Computed values

compound & space group & theory & vibrational entropy (50 K) [J/(mol K)] & vibrational entropy (100 K) [J/(mol K)] & vibrational entropy (200 K) [J/(mol K)] & vibrational entropy (298 K) [J/(mol K)] & vibrational entropy (600 K) [J/(mol K)] & vibrational entropy (1000 K) [J/(mol K)] \\
\hline
DyPt3B & P4mm, tetragonal & DFT (r2SCAN) & 26.5 & 73.0 & 138.0 & 181.5 & 264.0 & 327.0 \\
Nd3WO6(BO3) & P63 & DFT (r2SCAN) & 21 & 74 & 185 & 276 & 479 & 645 \\
Np2Se5 & P42/nmc, tetragonal & DFT (r2SCAN) & 43.4 & 120.4 & 226.8 & 294.0 & 414.4 & 502.6 \\
Mg(NH3)2Cl2 & Imma, orthorhombic & r2SCAN+rVV10 & 15 & 56 & 131 & 187 & 305 & 407 \\
ScIn(AsO4)2 & I-4m2 & DFT (r2SCAN) & 11 & 50 & 142 & 221 & 394 & 536 \\
U2RhC2 & I4/mmm, tetragonal & DFT (r2SCAN) & 18.0 & 53.0 & 108.0 & 148.5 & 229.0 & 291.0 \\
Sr2BiAlS5 & Cmc21, orthorhombic & DFT (r2SCAN) & 36.0 & 104.4 & 216.9 & 296.1 & 446.4 & 558.9 \\
ZnPt3O8 & R-3m, rhombohedral & r2SCAN+rVV10 & 22 & 60 & 143 & 220 & 396 & 541 \\
SnSiP3 & Pnma, orthorhombic & DFT (r2SCAN) & 13.5 & 41.5 & 94.5 & 135.0 & 215.5 & 277.5 \\
Sr3SeS2 & P-3m1, trigonal & r2SCAN+rVV10 & 21.6 & 74.4 & 158.4 & 214.2 & 316.2 & 391.8 \\
pyrochlore Gd2Ir2O7 & - & DFT (r2SCAN) & 19 & 62 & 151 & 228 & 394 & 527 \\
Ba2TbNbO6 & I4/m, tetragonal & DFT (r2SCAN) & 28 & 87 & 190 & 268 & 425 & 549 \\
Ni2P2Se3S3 & P1, triclinic & r2SCAN+rVV10 & 25 & 88 & 202 & 285 & 448 & 573 \\
Ho2HfS5 & Pnma & DFT (r2SCAN) & 24.0 & 76.8 & 173.6 & 243.2 & 376.0 & 476.8 \\
BaCr2S4 & Pmmn, orthorhombic & DFT (r2SCAN) & 16.1 & 54.6 & 133.0 & 192.5 & 307.3 & 395.5 \\
Nd4Si3S12 & R3c, rhombohedral & DFT (r2SCAN) & 65 & 182 & 391 & 547 & 855 & 1091 \\
ordered Hf0.75Ti0.25O2 & P-1, triclinic & DFT (r2SCAN) & 3.0 & 12.6 & 34.5 & 54.6 & 99.0 & 135.3 \\
Sb3AsS6 & P21/m, monoclinic & r2SCAN+rVV10 & 56 & 138 & 269 & 359 & 527 & 653 \\
AgPdF6 & P-1 & DFT (r2SCAN) & 22.4 & 64.8 & 143.2 & 204.8 & 330.4 & 429.6 \\
CuPt3O8 & R-3m & r2SCAN+rVV10 & 17 & 50 & 128 & 203 & 377 & 522 \\
Cs2VF6 & Cmcm, orthorhombic & r2SCAN+U & 50.4 & 119.7 & 223.2 & 297.0 & 441.9 & 553.5 \\
CrNbO4 & I41md & r2SCAN+U & 4.2 & 18.6 & 58.8 & 97.8 & 186.0 & 258.0 \\
FeNbO3F & P21/m & r2SCAN+U & 7.8 & 32.4 & 85.2 & 128.4 & 219.0 & 292.2 \\
FrK4F5 & C2/m, monoclinic & DFT (r2SCAN) & 47 & 138 & 279 & 371 & 542 & 668 \\